First-principles data

According to r²SCAN, NbWFe4 (F-43m) has an unscreened plasma energy of the conduction electrons of 3.50 eV, a ħω of the lowest plasmon of 20.67 eV, a solar absorptivity of the opaque material of 38 %, a luminous transmittance T_lum for a 10 nm thin film of 14 % and an average interband contribution to Im(ε) in the 800–2500 nm range of 54.

According to r²SCAN, Ca3Cu2Ga7 (R-3m) has an unscreened plasma energy of the conduction electrons of 5.52 eV, a smallest principal value of unscreened ħω_p of 4.33 eV, a ħω of the lowest plasmon of 13.26 eV, a −ε1/ε2 at 633 nm of 0.57, a solar absorptivity of the opaque material of 31 % and a luminous transmittance T_lum for a 10 nm thin film of 24 %.

At the r²SCAN level, HfIrMgPt (F-43m, #216) shows an unscreened plasma energy of the conduction electrons of 6.10 eV, a ħω of the lowest plasmon of 15.18 eV, a −ε1/ε2 at 633 nm of 0.84, a solar absorptivity of the opaque material of 36 %, a luminous transmittance T_lum for a 10 nm thin film of 51 % and an average interband contribution to Im(ε) in the 800–2500 nm range of 39.

At the r²SCAN level, PdRhSbSc (F-43m, #216) shows an unscreened plasma energy of the conduction electrons of 4.13 eV, a ħω of the lowest plasmon of 14.16 eV, a solar absorptivity of the opaque material of 51 %, a luminous transmittance T_lum for a 10 nm thin film of 35 % and an average interband contribution to Im(ε) in the 800–2500 nm range of 18.